formula; symmetry; system; theory; remark; result
Ga3Zn3SbAs2S3; #8; -; GGA-PBEsol; -; "longitudinal wave velocity of the polycrystalline aggregate 4.872 km/s; transverse wave speed cT in a polycrystalline solid 2.733 km/s; ΘD (elastic) 323.2 K"
Zr2BaO5; #12; hole transport; HSE06 + SOC; -; "Seebeck coefficient S at room temperature and doping concentration 1e+18 cm⁻³ 656 μV K⁻¹; Seebeck coefficient S at room temperature and doping concentration 1e+19 cm⁻³ 458 μV K⁻¹; Seebeck coefficient S at room temperature and doping concentration 1e+20 cm⁻³ 259 μV K⁻¹; Seebeck coefficient S at room temperature and doping concentration 1e+21 cm⁻³ 69 μV K⁻¹"
AlGa3O6; #141; -; HSE06 hybrid DFT; -; magnetic moment 0.00 μB/atom
TiHfOS; #164; -; MACE-MPA-0 (machine-learned potential); -; formation energy per atom -1.89 eV per atom
ZnMo; #11; -; r2SCAN meta-GGA; -; "unscreened plasma energy of the conduction electrons 4.36 eV; smallest principal value of unscreened ħω_p 3.77 eV; ħω of the lowest plasmon 18.55 eV; solar absorptivity of the opaque material 41 %; luminous transmittance T_lum for a 10 nm thin film 16 %; spectral width of the hyperbolic regime 0.00 eV"
Rh3La5; #82; -; r²SCAN, from the Fermi surface; -; directionally averaged Drude plasma energy 0.87 eV
K0.5Na0.5NbO3/La0.5Y0.5ScO3 on K0.5Na0.5NbO3(001); -; -; a dielectric-dependent hybrid + SOC; this method failed a lab check: barrier for electrons; barrier height for electrons going from K0.5Na0.5NbO3 to La0.5Y0.5ScO3 3.223 eV
AlRuSc4; #216; -; r2SCAN meta-GGA; -; "Sc 3d partial density of states at the Fermi level per eV per Sc atom 0.95; Ru 4d partial density of states at the Fermi level per eV per Ru atom 0.35; Al 3p partial density of states at the Fermi level per eV per Al atom 0.41"
AlScSe3; #62; at T = 600 K; r²SCAN+rVV10; -; "lattice component of thermal conductivity (κl) 3.6 W/mK; phonon thermal conductivity of the isotopically pure crystal 3.6 W/mK; lattice thermal conductivity at a grain size of 100 nm 2.4 W/mK; lattice thermal diffusivity 2.3 mm²/s; CV per unit volume 1.57 MJ/(m³ K); heat-capacity-weighted phonon–phonon linewidth in per cent of frequency 2.3"
Ta2PbBaO6; #123; -; MACE-MPA-0 (machine-learned potential); -; "c44 50.98 GPa; Poisson's ratio (Voigt–Reuss–Hill average) 0.327; longitudinal wave velocity of the polycrystalline aggregate 5.219 km/s; transverse wave speed cT in a polycrystalline solid 2.645 km/s; ΘD (elastic) 366.5 K"
GaHgBaLiPo4; #82; -; HSE06+D3; -; atomic volume 32.6 Å³ per atom
MnScInSe3; P21/m; -; r²SCAN+rVV10; -; magnetic moment 0.00 μB/atom